Calculated properties

## YNi2In (P63/mmc)
SevenNet-0 (machine-learned potential) results
conventional cell volume: 143.8 Å³
number of atoms in the cell: 8